DFT results

Task: estimate the PET-OMat-S (machine-learned potential) result for Pb3Zn2Te5 [I-4m2] (on the lattice of Hg3Zn2Te5) (remark: without LO-TO splitting).
Answer: highest phonon wavenumber at q = 0 (without LO–TO splitting) 207 cm^-1